First-principles data

| compound | symmetry | case | theory | result |
|---|---|---|---|---|
| rhombohedral NiGaV3Se8 | R3m | (01-12) slab, terminated by 4 Se over 2 V | DFT-r2SCAN | work function φ 5.25 eV |
| MgNi3B2 | P6422 | neutral Mg vacancy, Mg-rich | DFT-r2SCAN | unrelaxed formation energy E_f 2.08 eV; change in net magnetic moment 0.0 μB |
| YRh2NiB | P4/mmm | - | HISS | lowest ω_opt(Γ) (< 0 if imaginary) 122.2 1/cm |
| trigonal CsPbSbBr6 | P312 | - | r2SCAN+rVV10 | E_f -1.08 eV atom⁻¹ |